DFT results

Calculations on TcLi<sub>2</sub>NaO<sub>4</sub> (I-42m) with r2SCAN yield an average net Bader charge per Na atom of 0.88 e, an average net Bader charge per Li atom of 0.90 e, an average net Bader charge per Tc atom of 2.14 e and an average net Bader charge per O atom of -1.20 e.
With r2SCAN, we obtain for Mg<sub>3</sub>CaSr<sub>2</sub> (P4/mmm) an electronic DOS at the Fermi energy of 0.87 per eV per atom.
Calculations on P4<sub>2</sub>/mnm CrO<sub>2</sub>(110)/P4/mbm Mo<sub>3</sub>B<sub>2</sub>(100) with r²SCAN+rVV10 yield a work of separation per unit area of 4.58 J/m2, a shortest distance across the interface of 1.37 Å and a ΔΦ (CrO<sub>2</sub> relative to Mo<sub>3</sub>B<sub>2</sub>) of 1.58 eV.
Calculations on R-3m KTbS<sub>2</sub>(0001)/Fm-3m CaF<sub>2</sub>(111) with r²SCAN+rVV10 yield a work of separation per unit area of 0.24 J/m2, a shortest distance across the interface of 2.87 Å and a dipole potential step across the interface of -0.46 eV.
With r2SCAN, we obtain for Zn<sub>2</sub>EuSrO<sub>2</sub>S<sub>2</sub> (P3m1) a Eu 5d electron count per atom (filled states) of 1.0, a band center ε_5d − E<sub>F</sub> of occupied Eu states of -5.46 eV, a Eu 4f electron count per atom (filled states) of 6.9, a band center ε_4f − E<sub>F</sub> of occupied Eu states of -0.25 eV, a Zn 3d electron count per atom (filled states) of 9.9 and a band center ε_3d − E<sub>F</sub> of occupied Zn states of -8.93 eV.
With r²SCAN with HSE06 band edges, we obtain for Mg on In's site in YInF6 (Fm-3m) (remark: further charges may be stable) a ZPL energy for electron capture by the 0 charge state of 5.13 eV, a structural relaxation energy after a defect of charge 0 captures an electron of 2.23 eV, an average phonon energy for electron capture in charge state 0 of 40 meV, a lower bound to the Huang-Rhys S factor for electron capture at a centre in charge state 0 of 55.0, a classical energy barrier to non-radiative electron capture by the defect in charge state 0 of 0.94 eV and a luminescence band maximum for radiative capture of an electron by the defect with charge 0 of 2.90 eV.
With r2SCAN, we obtain for FeMnNbGe (F-43m) a modulus of rigidity (G) of 73.4 GPa, a modulus of elasticity of 189 GPa, a Poisson coefficient of 0.28, a ρ of 8.40 g/cm^3, a bulk modulus of elasticity of 146 GPa and an A^U of 0.68.
With r²SCAN+DMFT at 600 K with a fixed double counting, we obtain for CrV<sub>8</sub>Hf<sub>3</sub> (P3m1) a magnetic-ion character at the poorer band edge in DMFT, set to 0 if gapless or if a wide band determines the gap of 0.00 %.
Calculations on Zr2PtAuAl2 (P-6m2) with r2SCAN yield a magnitude of the spin contribution to the zirconium magnetic moment in the presence of SOC of 0.32 μ_B and a net spin magnetisation including spin-orbit coupling of 1.18 μB per formula unit.
With r²SCAN+U, we obtain for TiVO4 (Cm) an electron effective mass m* of 1.70 m₀.
With PBEsol, we obtain for Sn<sub>3</sub>Si<sub>2</sub>Ge (Imm2) a lowest zone-center optical phonon frequency (negative if imaginary) of 57.05 cm-1.
Calculations on Li4CrRhO6 (P1) with HSE06 yield a calculated electronic band gap of 1.8 eV.